Calculations on kappa-phase Mo4Hf9Si with DFT-r2SCAN yield a C11 of 207 GPa, a C12 of 97.0 GPa, a C13 of 113 GPa, a C33 of 252 GPa and a C44 of 74.2 GPa.
With r²SCAN+U, we obtain for MoTaO4 in Cmmm a C11 of 505 GPa, a C12 of 26.6 GPa, a C13 of 214 GPa, a C22 of 411 GPa, a C23 of 124 GPa and a C33 of 443 GPa.
With DFT-r2SCAN, we obtain for Sc6GeAs3S2 in C2/m a C11 of 201 GPa, a C12 of 38.4 GPa, a C13 of 39.3 GPa, a C22 of 164 GPa, a C23 of 72.3 GPa and a C33 of 163 GPa.
Calculations on Co4Fe in C2/m with DFT-r2SCAN yield a C46 of 46.8 GPa.
Calculations on HfCrPtO6 in P4_2nm with DFT-r2SCAN yield a C11 of 293 GPa, a C12 of 223 GPa, a C13 of 182 GPa, a C33 of 429 GPa, a C44 of 91.9 GPa and a C66 of 225 GPa.
With r²SCAN+rVV10, we obtain for AlAg2TeSe4 in P1 a C11 of 32.8 GPa, a C12 of 21.9 GPa, a C13 of 23.7 GPa, a C22 of 36.9 GPa, a C23 of 22.6 GPa and a C33 of 47.5 GPa.
With DFT-r2SCAN, we obtain for NiTa2P in P2_1/m a C46 of -18.2 GPa.
With DFT-r2SCAN, we obtain for Zr6CuSe2 in P-62m a C11 of 210 GPa, a C12 of 88.9 GPa, a C13 of 83.3 GPa, a C33 of 189 GPa and a C44 of 71.5 GPa.
With DFT-r2SCAN, we obtain for PtYCa2 in Amm2 a C11 of 83.5 GPa, a C12 of 37.4 GPa, a C13 of 20.2 GPa, a C22 of 66.0 GPa, a C23 of 22.6 GPa and a C33 of 39.7 GPa.
With r²SCAN+U, we obtain for Ca2Fe3O8 in P-1 a C24 of -1.1 GPa, a C25 of 11.9 GPa, a C26 of 14.0 GPa, a C34 of -1.9 GPa, a C35 of -3.9 GPa and a C36 of 2.1 GPa.
With DFT-r2SCAN, we obtain for Au3Pd3Mg2 in Pmmm a C44 of 76.2 GPa, a C55 of 77.1 GPa and a C66 of 70.1 GPa.
Calculations on CaSr5S6 in C2/m with r²SCAN+rVV10 yield a C46 of 12.2 GPa.
Calculations on CuRu4Hf5 in P4/mmm with DFT-r2SCAN yield a C11 of 359 GPa, a C12 of 108 GPa, a C13 of 116 GPa, a C33 of 311 GPa, a C44 of 83.1 GPa and a C66 of 78.5 GPa.
With DFT-r2SCAN, we obtain for CrMg2SrN4 in Pmn2_1 a C44 of 30.3 GPa, a C55 of 66.1 GPa and a C66 of 67.2 GPa.
Calculations on RbOH in Cmc2_1 with DFT-r2SCAN yield a C11 of 51.1 GPa, a C12 of 10.4 GPa, a C13 of 20.8 GPa, a C22 of 41.2 GPa, a C23 of 19.7 GPa and a C33 of 42.3 GPa.
With r²SCAN+U, we obtain for Co5Ba5O14 in C2 a C11 of 185 GPa, a C12 of 64.9 GPa, a C13 of 59.1 GPa, a C22 of 185 GPa, a C23 of 60.9 GPa and a C33 of 236 GPa.